First-principles data

formula; symmetry; method; result
La3N2; P-3m1; r2SCAN+rVV10; "mean La Bader volume 26.9 Å^3; mean N Bader volume 15.8 Å^3"
Ca3Cu2Ga2; Pbcm; r2SCAN meta-GGA; "mean Ca Bader volume 15.4 Å^3; mean Cu Bader volume 22.7 Å^3; mean Ga Bader volume 31.1 Å^3"
Y4SnAsTe2; P2/m; r2SCAN+rVV10; "mean Y Bader volume 16.8 Å^3; mean Sn Bader volume 40.7 Å^3; mean As Bader volume 35.6 Å^3; mean Te Bader volume 41.2 Å^3"
NaRhF4; P2_1/c; r2SCAN meta-GGA; "mean Na Bader volume 8.4 Å^3; mean Rh Bader volume 11.9 Å^3; mean F Bader volume 13.3 Å^3"
Sc6In2O; Fm-3m; r2SCAN meta-GGA; "mean Sc Bader volume 14.4 Å^3; mean In Bader volume 39.3 Å^3; mean O Bader volume 12.8 Å^3"
Y3Pd4Al2; C2/m; r2SCAN meta-GGA; "mean Y Bader volume 16.3 Å^3; mean Pd Bader volume 27.3 Å^3; mean Al Bader volume 12.6 Å^3"
Y5ZnAl4; P4/mmm; r2SCAN meta-GGA; "mean Y Bader volume 17.7 Å^3; mean Zn Bader volume 26.6 Å^3; mean Al Bader volume 29.3 Å^3"
Ca3Ag4Al2; C2/m; r2SCAN meta-GGA; "mean Ca Bader volume 14.8 Å^3; mean Ag Bader volume 31.5 Å^3; mean Al Bader volume 18.4 Å^3"
Nb3Rh2In3; P-62m; r2SCAN meta-GGA; "mean Nb Bader volume 15.3 Å^3; mean Rh Bader volume 19.0 Å^3; mean In Bader volume 20.6 Å^3"
Y2PtCuGa4; Amm2; r2SCAN meta-GGA; "mean Y Bader volume 15.2 Å^3; mean Pt Bader volume 24.4 Å^3; mean Cu Bader volume 16.9 Å^3; mean Ga Bader volume 17.9 Å^3"
RbAlAs2O7; P-1; r2SCAN meta-GGA; "mean Rb Bader volume 25.6 Å^3; mean Al Bader volume 3.2 Å^3; mean As Bader volume 7.6 Å^3; mean O Bader volume 15.5 Å^3"
Tl2BrCl; Fm-3m; r2SCAN+rVV10; "mean Tl Bader volume 28.1 Å^3; mean Br Bader volume 31.5 Å^3; mean Cl Bader volume 28.5 Å^3"
Na2CeI6; R-3; r2SCAN+rVV10; "mean Na Bader volume 10.0 Å^3; mean Ce Bader volume 20.3 Å^3; mean I Bader volume 52.2 Å^3"
V2OF5; P1; r2SCAN+U; "mean V Bader volume 7.3 Å^3; mean O Bader volume 14.9 Å^3; mean F Bader volume 14.1 Å^3"
K2N2Se; C2/c; r2SCAN+rVV10; "mean K Bader volume 21.1 Å^3; mean N Bader volume 15.4 Å^3; mean Se Bader volume 44.6 Å^3"
6H-perovskite Ba3BiRu2O9; -; r2SCAN meta-GGA; "mean Ba Bader volume 23.3 Å^3; mean Bi Bader volume 15.9 Å^3; mean Ru Bader volume 10.0 Å^3; mean O Bader volume 13.4 Å^3"